r²SCAN with independent particles and HSE06's gap, at long wavelengths run on YVO4 [I41/amd], gap: HSE06, wavelength: 589, thickness: 500 finished: long-wavelength refractive index (IPA) = 2.03, IPA birefringence Δn(0) in the static limit = 0.167; vs experimental value: refractive index = 2.1 (tetragonal, single crystal, average index), size of the birefringence = 0.2225 (single crystal, at 633 nm, 298 K)